First-principles data

* α-Hf: MS2 density of states within about 0.2 eV of the Fermi energy 0.732 states/eV per atom, mean Fermi velocity ⟨vF⟩ 3.907 10⁵ m/s
* La1 Pt5 (space group P6/mmm), with the lattice vectors of LaZn5: DFT (PBE) density of states within about 0.2 eV of the Fermi energy 0.731 states/eV per atom
* L12 Pd3Fe: LDA (VWN) density of states within about 0.2 eV of the Fermi energy 1.033 states/eV per atom, mean Fermi velocity ⟨vF⟩ 2.795 10⁵ m/s, spin polarization near the Fermi level -48.21 %, largest local magnetic moment (spin contribution) 3.222 μ_B; vs measured: ordered moment 2.73 μB (AuCu3 type, for Fe, literature value, atomic order possibly incomplete)
* WRu2Ag (space group Fm-3m): DFT (PBE) density of states within about 0.2 eV of the Fermi energy 0.974 states/eV per atom, mean Fermi velocity ⟨vF⟩ 3.157 10⁵ m/s
* BaPt2 (space group Fd-3m): LDA (VWN) density of states within about 0.2 eV of the Fermi energy 0.567 states/eV per atom
* MAX-phase Ti2CGe: DFT (PBE) density of states within about 0.2 eV of the Fermi energy 0.422 states/eV per atom
* Nb1 O1 (space group Pm-3m): DFT-LDA density of states within about 0.2 eV of the Fermi energy 0.364 states/eV per atom
* Al1 Co1 Hf1 Rh1 (space group P4mm): WC density of states within about 0.2 eV of the Fermi energy 0.528 states/eV per atom, mean Fermi velocity ⟨vF⟩ 3.611 10⁵ m/s